HSE06 gives Cu₂MgSiSe₄ [I4̄, tetragonal] (ISPIN = 1) a heat of formation of -0.68 eV per atom. r2SCAN predicts that the (110) surface of strontium disilicide (SrSi₂) [P4₃32, cubic] (2 Si termination above SrSi₂) has a γ_surf of 0.86 J m⁻². r2SCAN gives La₃CS₂ [C2/c, monoclinic] a heat of formation of -1.71 eV per atom. r²SCAN+U gives HgCdNiF₆ [P3̄1c, trigonal] a m*_DOS (electrons) of 0.49 m_0, a CB effective density of states at 300 K of 8.5e+18 per cm³, a splitting between the lowest CB and the next like-spin CB of 1.38 eV, a m_h* of 14 m_0, a m*_DOS,h of 14 m_0 and a valence band effective density of states N_v at 300 K of 1.3e+21 per cm³. r²SCAN shifted to the HSE06 gap predicts that ScTiTaO₆ [P4₂nm, tetragonal] has a RI (long-wavelength limit) of 2.22, an optical permittivity ε_opt of 4.91, a n at 589 nm of 2.29, a birefringence Δn at long wavelengths of 0.114, a Δn(589 nm) of 0.118 and an Abbe's number of 23. r2SCAN gives Sr₂TeO₅ [P2₁/c, monoclinic] a heat of formation of -2.34 eV per atom. r²SCANh predicts that Ca2Mg3WC4 [P-3m1] has a heat of formation of -0.01 eV per atom. r2SCAN gives Pd₅AlTe [P4/mmm, tetragonal] a bulk modulus K of 142 GPa. r²SCAN+U+rVV10 predicts that CdMn3Br8 [R-3m] has a distance to the convex hull of 3 meV per atom and a crystal density of 4.62 g/cc. r²SCAN+rVV10 predicts that Li2PaBr6 [P-31m] has a main component V_zz of the EFG tensor at Li of 0.00 ×10²¹ V/m², a main component V_zz of the EFG tensor at Br of 3.96 ×10²¹ V/m², a η_Q(Br) of 0.32, an absolute value of the nuclear quadrupole coupling constant of bromine of 29.6 MHz and a maximum bromine nuclear quadrupole resonance (NQR) frequency of 15.0 MHz. r2SCAN predicts that BaTaO2N [P4/mmm] has a bulk modulus of elasticity of 204 GPa. PBEsol gives Ga2NP [R3m] (-1.5% biaxial strain in the (0001) plane) a volume of 15.1 Å³ per atom.